First-principles data

We ran DFT (r2SCAN) on the zirconium titanium oxide ZrTi$_{2}$O$_{6}$ (I-42d, No. 122) (remark: without LO-TO splitting) and found that its highest zone-center phonon frequency is 807 cm⁻¹.

We ran DFT (PBEsol) on Cs$_{2}$Cd$_{2}$Br$_{3}$F$_{3}$ (R-3m, No. 166) (remark: doubtful) and found that its mean electronic relative permittivity is 3.945 and its long-wavelength refractive index (mean over directions) is 1.986.

We ran DFT (PBEsol) on the barium ruthenium antimonide BaRu$_{2}$Sb$_{2}$ (I4/mmm, No. 139) (wavelength: 633, thickness: 10) and found that its yellowness b* is 11, its chroma C* is 11, its share of sunlight that a flat surface absorbs is 51 %, its transmittance of daylight through a film 10 nm thick is 30 %, its width of the hyperbolic range of photon energy is 0.00 eV and its contrast of the reflectance between polarisations at 633 nm is 10 points.

When CaLa$_{3}$P$_{2}$Te$_{2}$ (R-3m, No. 166) is calculated with anisotropic Eliashberg theory in PBEsol, the superconducting temperature by anisotropic Eliashberg theory is 0.0 K.

When the sodium iron oxide NaFeO$_{3}$ (R-3, No. 148) is calculated with DFT (PBE), the volume is 11.3 Å³ per atom.

When NaMoSi2O6 (P-1) is calculated with DFT (r2SCAN), the density is 4.06 g/cm³ and the cohesive energy is 5.88 eV/atom.

We ran r2SCAN+D4 on PS4 (P1) and found that its density is 2.10 g/cm³.

When the (11-20) surface plane of manganese zinc telluride MnZnTe$_{2}$ (R3m, No. 160) (8.7 Å thick layer) is calculated with DFT (PBE) (remark: not the ground state), the surface electron affinity is 4.27 eV.

We ran DFT (r2SCAN) on Ca$_{2}$Pt$_{2}$Ga intermetallic (C2/c, No. 15) and found that its mean absorption of a small sphere in water from 700 to 1350 nm is 5.3 μm² per μm³ and its mean absorption of a small sphere in water from 400 to 700 nm is 20.8 μm² per μm³.

We ran r2SCAN+D4 on GaSiS (R-3m) and found that its net magnetic moment is 0.00 μB per atom.

When NiCr2S4 (C2/m) is calculated with hybrid DFT (HSE06), the computed least direct gap is 1.34 eV.

We ran GW (G₀W₀@PBE) on GaAs (gallium arsenide) (pressurized to 8 GPa) and found that its computed smallest direct gap is 1.835 eV. Experimentally, GaAs (F-43m) at ambient pressure has a band gap of 1.4 eV (300 K).

We ran DFT-LDA on PbSb$_{2}$O$_{6}$ (lead metaantimonate) (P-31m, No. 162) (+2% biaxial strain parallel to (0001)) and found that its hole mass (harmonic mean over directions) is 0.699 m_e.

When the lithium calcium hafnium oxide Li$_{2}$CaHfO$_{4}$ (C2/m, No. 12) is calculated with DFT (PBEsol), the volume is 11.4 Å³ per atom.

When HfTi2Ir2B2 (Cmmm) is calculated with DFT (r2SCAN), the density is 12.55 g/cm³, the cohesive energy is 7.06 eV/atom and the states at Fermi level is 0.42 per eV per atom.

When antifluorite lithium telluride (Fm-3m, No. 225) (under uniaxial strain of +1.2% in the [111] direction) is calculated with DFT (PBEsol), the computed band gap is 2.29 eV.

We ran r2SCAN with spin-orbit coupling on Na$_{3}$TaO$_{4}$ (sodium orthotantalate) (P2/c, No. 13) and found that its spin splitting at the valence edge in r2SCAN is 0.000 meV, its Rashba coefficient of the valence edge in r2SCAN is 0.00 eV Å, its spin splitting at the conduction edge in r2SCAN is 0.000 meV, its Rashba coefficient of the conduction edge in r2SCAN is 0.00 eV Å and its valley splitting of the valence edge in r2SCAN is 0.000 meV.

When the strontium lead manganese oxide SrPbMnO$_{4}$ (P4/mbm, No. 127) (double counting: following, kelvin: 600) is calculated with PBEsol+DMFT at 600 K, paramagnetic, the gap of the paramagnet by DMFT is 0.6 eV, the paramagnet's largest lasting local moment along one axis by DMFT is 3.0 μB and the largest instantaneous local moment along one axis by DMFT is 3.17 μB.

We ran r2SCAN+rVV10 on LuAlO$_{3}$ (LuAP) (R3c, No. 161) and found that its net magnetic moment is 0.00 μB per atom.

When the yttrium scandium nitride YScN$_{2}$ (C2/m, No. 12) is calculated with DFT (PBEsol), the bulk modulus is 184 GPa.

When Sc$_{2}$Pt$_{5}$Be$_{2}$Al intermetallic (P4/mbm, No. 127) is calculated with PBEsol, quasi-harmonic to first order, the mean linear thermal expansion at 300 K by PBEsol is 8.7 10⁻⁶/K, the mean linear thermal expansion from 300 to 1000 K by PBEsol is 9.5 10⁻⁶/K and the mean Grüneisen parameter at 300 K by PBEsol is 1.89.

We ran DFT (PBEsol) on rock-salt SrS (Fm-3m) and found that its lattice constant a is 5.968 Å, its density is 3.739 g/cm³, its mean distance to the nearest neighbour is 2.984 Å, its shortest distance from Sr to its first shell of neighbours is 2.984 Å and its longest distance from Sr to its first shell of neighbours is 2.984 Å. Measurements on SrS (Fm-3m) find a = 6.02 Å (298 K) and a density of 3.643 g/cm³.

We ran r2SCAN+rVV10 on tetragonal CsAgCl$_{2}$ and found that its computed least direct gap is 3.17 eV.

When LiRuGa$_{2}$ intermetallic (Fm-3m, No. 225) is calculated with DFT (PBE), the formation energy is -0.33 eV per atom.

We ran r2SCAN+U on the lithium iron molybdenum oxide Li$_{4}$Fe$_{3}$MoO$_{8}$ (C222, No. 21) and found that its net magnetic moment is 0.00 μB per atom.

We ran DFT (r2SCAN) on the (0 0 1) surface plane of BaPr$_{3}$Ni$_{4}$ intermetallic (P2$_{1}$/m, No. 11) (spin polarization neglected) and found that its work function is 2.11 eV.

When ordered BiBr$_{0.5}$Cl$_{2.5}$ (C2/m, No. 12) is calculated with r2SCAN+D4, the density is 4.50 g/cm³.

We ran r2SCAN+rVV10 on the copper rhodium telluride CuRhTe$_{2}$ (P-3m1, No. 164) and found that its volume is 20.1 Å³ per atom.

When the nickel aluminum silicide Ni$_{6}$AlSi$_{2}$ (P-62m, No. 189) is calculated with DFT (PBE), the formation energy is -0.49 eV per atom.

We ran r2SCAN+U on Co3BO6 (P21) and found that its bulk modulus is 210 GPa.

When HfCuSn (P63/mmc) is calculated with DFT (r2SCAN), the shear modulus is 54 GPa and the Young's modulus is 139 GPa.

When ζ′-Au$_{5}$Sn is calculated with rev-vdW-DF2, the density of states within about 0.2 eV of the Fermi level is 0.260 states/eV per atom.